{"formula": "GaRuTi", "sg": "I4mm", "xc": "r²SCAN", "electrons per atom (filled shells, Ga 4p)": 2.3, "band centre from the Fermi level (filled shells, Ga 4p) [eV]": -3.63}
{"formula": "C9H12ClN3O3Zn", "sg": "P-1", "xc": "r2SCAN+rVV10", "electrons per atom (filled shells, C 2p)": 2.6, "band centre from the valence band top (filled shells, C 2p) [eV]": -5.29, "electrons per atom (filled shells, O 2p)": 4.7, "band centre from the valence band top (filled shells, O 2p) [eV]": -4.43, "electrons per atom (filled shells, Cl 3p)": 5.7, "band centre from the valence band top (filled shells, Cl 3p) [eV]": -2.21}
{"formula": "Pd2CeSi2", "sg": "I4/mmm", "xc": "r²SCAN", "electrons per atom (filled shells, Si 3p)": 2.8, "band centre from the Fermi level (filled shells, Si 3p) [eV]": -3.32}
{"formula": "Fe4ZrSc2Si4", "sg": "Immm", "xc": "r²SCAN", "electrons per atom (filled shells, Sc 3d)": 2.0, "band centre from the Fermi level (filled shells, Sc 3d) [eV]": -2.18, "electrons per atom (filled shells, Zr 4d)": 3.2, "band centre from the Fermi level (filled shells, Zr 4d) [eV]": -2.43, "electrons per atom (filled shells, Fe 3d)": 6.8, "band centre from the Fermi level (filled shells, Fe 3d) [eV]": -2.56}
{"formula": "ZnHgBa2O2Se2", "sg": "P3m1", "xc": "r²SCAN", "electrons per atom (filled shells, Ba 5p)": 5.9, "band centre from the valence band top (filled shells, Ba 5p) [eV]": -11.25, "electrons per atom (filled shells, Hg 5d)": 9.9, "band centre from the valence band top (filled shells, Hg 5d) [eV]": -6.14, "electrons per atom (filled shells, Zn 3d)": 10, "band centre from the valence band top (filled shells, Zn 3d) [eV]": -5.93}
{"formula": "Nb2Mn3Co3O16", "sg": "P1", "xc": "r2SCAN+U", "electrons per atom (filled shells, Co 3d)": 7.1, "band centre from the valence band top (filled shells, Co 3d) [eV]": -2.58, "electrons per atom (filled shells, Mn 3d)": 4.8, "band centre from the valence band top (filled shells, Mn 3d) [eV]": -3.94, "electrons per atom (filled shells, Nb 4d)": 2.5, "band centre from the valence band top (filled shells, Nb 4d) [eV]": -4.17}
{"formula": "BiSn3Rh4", "sg": "Pm", "xc": "r²SCAN", "electrons per atom (filled shells, Rh 4d)": 8.5, "band centre from the Fermi level (filled shells, Rh 4d) [eV]": -2.38, "electrons per atom (filled shells, Sn 5s)": 1.4, "band centre from the Fermi level (filled shells, Sn 5s) [eV]": -7.64, "electrons per atom (filled shells, Sn 5p)": 2.4, "band centre from the Fermi level (filled shells, Sn 5p) [eV]": -3.26}
{"formula": "MnHP2O7", "sg": "P21/c", "xc": "r2SCAN+U", "electrons per atom (filled shells, Mn 3d)": 4.8, "band centre from the valence band top (filled shells, Mn 3d) [eV]": -3.26, "electrons per atom (filled shells, H 1s)": 0.4, "band centre from the valence band top (filled shells, H 1s) [eV]": -7.97, "electrons per atom (filled shells, P 3p)": 1.1, "band centre from the valence band top (filled shells, P 3p) [eV]": -5.79}
{"formula": "In5Se", "sg": "C2/m", "xc": "r²SCAN", "electrons per atom (filled shells, In 5s)": 1.3, "band centre from the Fermi level (filled shells, In 5s) [eV]": -4.93, "electrons per atom (filled shells, In 5p)": 1.7, "band centre from the Fermi level (filled shells, In 5p) [eV]": -3.45, "electrons per atom (filled shells, Se 4p)": 4.4, "band centre from the Fermi level (filled shells, Se 4p) [eV]": -3.68}
{"formula": "AlY2", "sg": "P6_3/mmc", "xc": "r²SCAN", "electrons per atom (filled shells, Y 4d)": 2.0, "band centre from the Fermi level (filled shells, Y 4d) [eV]": -1.41, "electrons per atom (filled shells, Al 3p)": 2.5, "band centre from the Fermi level (filled shells, Al 3p) [eV]": -1.59}
{"formula": "Au2AgRhBa8", "sg": "P2/m", "xc": "r²SCAN", "electrons per atom (filled shells, Ba 5p)": 6.0, "band centre from the Fermi level (filled shells, Ba 5p) [eV]": -14.48, "electrons per atom (filled shells, Rh 4d)": 9.1, "band centre from the Fermi level (filled shells, Rh 4d) [eV]": -1.88, "electrons per atom (filled shells, Ag 4d)": 9.9, "band centre from the Fermi level (filled shells, Ag 4d) [eV]": -5.25}
{"formula": "Nb4AuZnC2", "sg": "P-6m2", "xc": "r²SCAN", "electrons per atom (filled shells, Nb 4d)": 4.1, "band centre from the Fermi level (filled shells, Nb 4d) [eV]": -3.01, "electrons per atom (filled shells, Au 5d)": 9.5, "band centre from the Fermi level (filled shells, Au 5d) [eV]": -4.77, "electrons per atom (filled shells, Zn 3d)": 9.9, "band centre from the Fermi level (filled shells, Zn 3d) [eV]": -6.86}
{"formula": "Sr3YCr2O8", "sg": "P1", "xc": "r2SCAN+U", "electrons per atom (filled shells, Y 4d)": 1.2, "band centre from the valence band top (filled shells, Y 4d) [eV]": -3.13, "electrons per atom (filled shells, Cr 3d)": 4.0, "band centre from the valence band top (filled shells, Cr 3d) [eV]": -3.01, "electrons per atom (filled shells, O 2p)": 5.1, "band centre from the valence band top (filled shells, O 2p) [eV]": -2.92}
{"formula": "(NH4)2Fe(C2O4)Cl3·2H2O", "sg": "P21/m", "xc": "r2SCAN+U+rVV10", "electrons per atom (filled shells, N 2p)": 4.2, "band centre from the valence band top (filled shells, N 2p) [eV]": -7.08, "electrons per atom (filled shells, H 1s)": 0.4, "band centre from the valence band top (filled shells, H 1s) [eV]": -7.20, "electrons per atom (filled shells, Fe 3d)": 5.7, "band centre from the valence band top (filled shells, Fe 3d) [eV]": -5.65}
{"formula": "Tl2U3O20I4", "sg": "P-1", "xc": "r²SCAN", "electrons per atom (filled shells, U 5f)": 2.6, "band centre from the valence band top (filled shells, U 5f) [eV]": -1.99, "electrons per atom (filled shells, I 5p)": 2.2, "band centre from the valence band top (filled shells, I 5p) [eV]": -5.53, "electrons per atom (filled shells, O 2p)": 4.7, "band centre from the valence band top (filled shells, O 2p) [eV]": -2.66}
{"formula": "CuPbCsS2", "sg": "P2/c", "xc": "r2SCAN+rVV10", "electrons per atom (filled shells, Cs 5p)": 6.0, "band centre from the valence band top (filled shells, Cs 5p) [eV]": -8.48, "electrons per atom (filled shells, Pb 6s)": 1.9, "band centre from the valence band top (filled shells, Pb 6s) [eV]": -7.41, "electrons per atom (filled shells, Pb 6p)": 1.7, "electrons per atom (filled shells, Cu 3d)": 9.7}
{"formula": "Ba3Rh4In4", "sg": "I-43m", "xc": "r²SCAN", "electrons per atom (filled shells, In 5p)": 2.3, "band centre from the Fermi level (filled shells, In 5p) [eV]": -2.04}
{"formula": "NaTlCdCl4", "sg": "P21/m", "xc": "r2SCAN+rVV10", "electrons per atom (filled shells, Tl 6s)": 2.0, "band centre from the valence band top (filled shells, Tl 6s) [eV]": -2.87, "electrons per atom (filled shells, Tl 6p)": 0.7, "electrons per atom (filled shells, Cd 4d)": 10, "band centre from the valence band top (filled shells, Cd 4d) [eV]": -6.97, "electrons per atom (filled shells, Cl 3p)": 5.6}
{"formula": "Zn3ZrHf2", "sg": "P4/mmm", "xc": "r²SCAN", "electrons per atom (filled shells, Hf 5d)": 3.6, "band centre from the Fermi level (filled shells, Hf 5d) [eV]": -1.99, "electrons per atom (filled shells, Zr 4d)": 3.5, "band centre from the Fermi level (filled shells, Zr 4d) [eV]": -1.72, "electrons per atom (filled shells, Zn 3d)": 9.9, "band centre from the Fermi level (filled shells, Zn 3d) [eV]": -7.40}
{"formula": "Sc2Zr2CBi2", "sg": "I4/mmm", "xc": "r²SCAN", "electrons per atom (filled shells, Bi 6s)": 1.7, "band centre from the Fermi level (filled shells, Bi 6s) [eV]": -11.71, "electrons per atom (filled shells, Bi 6p)": 3.8, "band centre from the Fermi level (filled shells, Bi 6p) [eV]": -3.35}
{"formula": "PdZnAl4", "sg": "I41/amd", "xc": "r²SCAN", "electrons per atom (filled shells, Pd 4d)": 9.3, "band centre from the Fermi level (filled shells, Pd 4d) [eV]": -4.53, "electrons per atom (filled shells, Zn 3d)": 9.9, "band centre from the Fermi level (filled shells, Zn 3d) [eV]": -8.08, "electrons per atom (filled shells, Al 3p)": 2.2, "band centre from the Fermi level (filled shells, Al 3p) [eV]": -3.51}
{"formula": "InPdGd", "sg": "P-62m", "xc": "r²SCAN", "electrons per atom (filled shells, In 5s)": 1.1, "band centre from the Fermi level (filled shells, In 5s) [eV]": -5.77, "electrons per atom (filled shells, In 5p)": 2.2, "band centre from the Fermi level (filled shells, In 5p) [eV]": -2.33}
{"formula": "Sn2Zr2Hf3", "sg": "C2/m", "xc": "r²SCAN", "electrons per atom (filled shells, Sn 5p)": 3.0, "band centre from the Fermi level (filled shells, Sn 5p) [eV]": -3.04}
{"formula": "BiLiNa2Cl6", "sg": "R3", "xc": "r2SCAN+rVV10", "electrons per atom (filled shells, Bi 6s)": 2.0, "band centre from the valence band top (filled shells, Bi 6s) [eV]": -8.65, "electrons per atom (filled shells, Bi 6p)": 1.8, "electrons per atom (filled shells, Cl 3p)": 5.6, "band centre from the valence band top (filled shells, Cl 3p) [eV]": -1.52}
{"formula": "AgMg2Ac", "sg": "Cmcm", "xc": "r²SCAN", "electrons per atom (filled shells, Ac 6d)": 2.9, "band centre from the Fermi level (filled shells, Ac 6d) [eV]": -1.72, "electrons per atom (filled shells, Ac 5f)": 0.4, "band centre from the Fermi level (filled shells, Ac 5f) [eV]": -1.71, "electrons per atom (filled shells, Ag 4d)": 9.8, "band centre from the Fermi level (filled shells, Ag 4d) [eV]": -5.43}
{"formula": "PtLiRb3O4", "sg": "C2/c", "xc": "r²SCAN", "electrons per atom (filled shells, Rb 4p)": 5.9, "band centre from the valence band top (filled shells, Rb 4p) [eV]": -10.95, "electrons per atom (filled shells, Pt 5d)": 7.7, "band centre from the valence band top (filled shells, Pt 5d) [eV]": -4.23, "electrons per atom (filled shells, O 2p)": 5.1, "band centre from the valence band top (filled shells, O 2p) [eV]": -2.70}
{"formula": "europium(II) bromide", "sg": "P4/n", "xc": "r2SCAN+rVV10", "electrons per atom (filled shells, Eu 5d)": 1.2, "electrons per atom (filled shells, Eu 4f)": 7.0, "band centre from the valence band top (filled shells, Eu 4f) [eV]": -0.18, "electrons per atom (filled shells, Br 4p)": 5.4, "band centre from the valence band top (filled shells, Br 4p) [eV]": -4.68}
{"formula": "VFe3Si2", "sg": "P-3m1", "xc": "r²SCAN", "electrons per atom (filled shells, V 3d)": 3.9, "band centre from the Fermi level (filled shells, V 3d) [eV]": -3.19, "electrons per atom (filled shells, Fe 3d)": 7.1, "band centre from the Fermi level (filled shells, Fe 3d) [eV]": -2.50, "electrons per atom (filled shells, Si 3p)": 3.0, "band centre from the Fermi level (filled shells, Si 3p) [eV]": -5.34}
{"formula": "In2Cu4MnMg", "sg": "P4/mmm", "xc": "r²SCAN", "electrons per atom (filled shells, In 5p)": 3.2, "band centre from the Fermi level (filled shells, In 5p) [eV]": -3.40}
{"formula": "AlSAt", "sg": "Pca21", "xc": "r2SCAN+rVV10", "electrons per atom (filled shells, Al 3p)": 1.6, "electrons per atom (filled shells, S 3p)": 4.7, "band centre from the valence band top (filled shells, S 3p) [eV]": -3.78, "electrons per atom (filled shells, At 6p)": 5.2, "band centre from the valence band top (filled shells, At 6p) [eV]": -1.37}
{"formula": "C4H14N2O16Se6Zn2", "sg": "P-1", "xc": "r2SCAN+rVV10", "electrons per atom (filled shells, N 2p)": 3.6, "band centre from the valence band top (filled shells, N 2p) [eV]": -7.27, "electrons per atom (filled shells, H 1s)": 0.6, "band centre from the valence band top (filled shells, H 1s) [eV]": -5.94, "electrons per atom (filled shells, Zn 3d)": 9.9, "band centre from the valence band top (filled shells, Zn 3d) [eV]": -3.81}
{"formula": "Zn2Rh7Ba3", "sg": "R-3m", "xc": "r²SCAN", "electrons per atom (filled shells, Ba 5p)": 5.9, "band centre from the Fermi level (filled shells, Ba 5p) [eV]": -12.77, "electrons per atom (filled shells, Rh 4d)": 8.6, "band centre from the Fermi level (filled shells, Rh 4d) [eV]": -1.74, "electrons per atom (filled shells, Zn 3d)": 10, "band centre from the Fermi level (filled shells, Zn 3d) [eV]": -6.84}